DFT results

With DFT-HSE06, we obtain for SrLaEuNbO6 (P-1) (remark: with a line 90% as strong at 151 cm⁻¹) a HSE06 frequency of the most intense IR mode of 308 cm⁻¹. Calculations on Li2FeF6 (P4_2/mnm) with DFT-HSE06 (remark: with a line 84% as strong at 195 cm⁻¹) yield a HSE06 frequency of the most intense IR mode of 258 cm⁻¹.